With HSE, we obtain for neptunium (Im-3m) a volume of the unit cell of 32.99 Å³ and a number of atoms in the cell of 2. Calculations on MgCd<sub>2</sub>ZnTe<sub>4</sub> (P-42m) with SCAN+rVV10 yield a unit cell volume of 259.0 Å³ and a number of formula units Z of 1. With r²SCAN, we obtain for BaGa<sub>2</sub> (Fd-3m) a unit cell volume (Z = 8) of 597.5 Å³. Calculations on ordered In<sub>0.6</sub>Al<sub>0.4</sub>Sb (R3m) with HSE yield a unit cell volume (hexagonal axes, 30 atoms) of 981.2 Å³. Calculations on Y<sub>2</sub>Ni<sub>4</sub>In<sub>3</sub> (P-3m1) with SevenNet-l3i5 (machine-learned potential) yield a unit cell volume of 161.9 Å³ and a number of formula units Z of 1. Calculations on zinc-blende boron monophosphide with GGA-PBE yield a volume of the conventional unit cell of 94.00 Å³, a number of atoms in the cell of 8 and a volume per atom of 11.75 Å³. Calculations on YPd4In2Al (R-3m) with r²SCAN yield a conventional cell volume (hexagonal axes) of 426.0 Å³ and a number of formula units Z of 3. Calculations on ordered Sn<sub>0.5</sub>Si<sub>0.5</sub>O<sub>2</sub> (C2) with MACE-MPA-0 (machine-learned potential) yield a volume of the unit cell of 454.6 Å³ and a number of atoms in the cell of 24. Calculations on rock-salt scandium(III) nitride with SevenNet-0 (machine-learned potential) yield a volume of the unit cell of 91.88 Å³ and a number of formula units Z of 4. Calculations on PbO2 (I41/amd) with r²SCAN+D3(BJ) yield a cell volume (12 atoms) of 192.8 Å³ and a volume per atom of 16.06 Å³. Calculations on ordered Hf<sub>0.5</sub>Ti<sub>0.5</sub>Rh (I4/mmm) with r²SCAN yield a cell volume of 127.9 Å³, a number of atoms in the cell of 8 and a volume per atom of 15.99 Å³. With GGA-PBEsol, we obtain for Rh<sub>3</sub>Tl<sub>2</sub>Pb (P6/mmm) a volume of the conventional unit cell (6 atoms) of 122.2 Å³. Calculations on Tl<sub>2</sub>TeCl<sub>4</sub>I<sub>2</sub> (I4/m) with sX-LDA yield a unit cell volume of 554.1 Å³, a number of atoms in the cell of 18 and a volume per atom of 30.79 Å³. Calculations on RbFeCl3 (C2/c) with r²SCAN+U yield a unit cell volume (20 atoms) of 526.2 Å³ and a volume per atom of 26.31 Å³. Calculations on Sc<sub>2</sub>BiAlO<sub>6</sub> (R3) with GGA-PBE yield a unit cell volume (hexagonal axes) of 367.1 Å³, a number of atoms in the cell of 30 and a volume per atom of 12.24 Å³. Calculations on NaAg<sub>3</sub>Th<sub>2</sub>O<sub>6</sub> (C2/m) with r²SCAN yield a conventional cell volume (24 atoms) of 442.6 Å³ and a volume per atom of 18.44 Å³.